* K₂AgSbO₄ [I-4], -1% biaxial strain parallel to (001): r2SCAN meta-GGA lowest optical phonon at the zone centre (negative if imaginary) -32.74 cm⁻¹
* CaMgZn2Ga [I-4m2]: HSE06 hybrid DFT lowest optical phonon at the zone centre (negative if imaginary) 98.19 cm⁻¹
* Nb₂CSb [P6₃/mmc], constrained to the Hf₂CSb lattice: MACE-MPA-0 (machine-learned potential) lowest optical phonon at the zone centre (negative if imaginary) 34.55 cm⁻¹
* Ta-In compound Ta₂In [I4/mmm]: DFT (PBEsol) lowest optical phonon at the zone centre (negative if imaginary) 144.5 cm⁻¹
* BaCaAg2Te2F2 [P4mm]: DFT (PBEsol) lowest optical phonon at the zone centre (negative if imaginary) 51.62 cm⁻¹, mean electronic relative permittivity 6.891, long-wavelength refractive index (mean over directions) 2.625
* spinel magnesium orthosilicate, +2% biaxial strain parallel to (110): r²SCAN+D4 lowest optical phonon at the zone centre (negative if imaginary) 194.3 cm⁻¹, mean electronic relative permittivity 2.913, long-wavelength refractive index (mean over directions) 1.707 [experiment: unstrained Mg2SiO4 (forsterite): refractive index = 1.65 (approximate mean index)]
* SrAgLiGe2 [I-4m2]: r2SCAN meta-GGA lowest optical phonon at the zone centre (negative if imaginary) 82.54 cm⁻¹
* indium gallium aluminum arsenide In₂Ga₅AlAs₈ [P3m1]: DFT (PBEsol) lowest optical phonon at the zone centre (negative if imaginary) 26.11 cm⁻¹, mean lattice thermal conductivity at 300 K 12.87 W/(m K), lattice thermal conductivity across the c axis at 300 K 15.07 W/(m K), lattice thermal conductivity along the c axis at 300 K 8.462 W/(m K), mean lattice thermal conductivity at 300 K with a single isotope of each element 12.98 W/(m K)